{"compound": "KYMo₂O₆", "space_group": "P6̄m2", "method": "DFT (PBE)", "unit cell volume (10 atoms) [Å³]": 134.8}
{"compound": "InGeAsS", "space_group": "P3m1", "method": "r2SCAN+rVV10", "unit cell volume [Å³]": 100.9, "number of atoms in the cell": 4, "volume per atom [Å³]": 25.23}
{"compound": "TiRuIrAl", "space_group": "P4mm", "method": "MACE-MPA-0 (machine-learned potential)", "unit cell volume (4 atoms) [Å³]": 56.82}
{"compound": "La2FeGa10", "space_group": "I4/mmm", "method": "DFT (r2SCAN)", "unit cell volume [Å³]": 501.0, "number of atoms in the cell": 26, "volume per atom [Å³]": 19.27}
{"compound": "BaPdSb", "space_group": "P6̄m2", "method": "DFT (r2SCAN)", "unit cell volume (3 atoms) [Å³]": 90.50}
{"compound": "RuCoPbO₆", "space_group": "P312", "method": "hybrid DFT (HSE06)", "remark": "doubtful", "unit cell volume [Å³]": 98.24, "number of formula units Z": 1, "volume per atom [Å³]": 10.92}
{"compound": "BaSrZr2O6", "space_group": "P4/mmm", "method": "DFT (r2SCAN)", "unit cell volume (10 atoms) [Å³]": 145.9}
{"compound": "Zn₃SbI₂Cl", "space_group": "Pm", "method": "r2SCAN+rVV10", "unit cell volume [Å³]": 216.1, "number of formula units Z": 1}
{"compound": "elpasolite Rb₂NaInF₆", "method": "DFT (PBEsol)", "unit cell volume [Å³]": 654.2, "number of atoms in the cell": 40}
{"compound": "La2Cu3Al4Ge", "space_group": "P-4m2", "method": "DFT (r2SCAN)", "unit cell volume (10 atoms) [Å³]": 189.5}
{"compound": "MgScAlHfN₄", "space_group": "P2/m", "method": "MS0", "unit cell volume (Z = 1) [Å³]": 83.20}
{"compound": "MgCd₂CuO₄", "space_group": "P3m1", "method": "DFT (PBE)", "unit cell volume [Å³]": 114.5, "number of atoms in the cell": 8}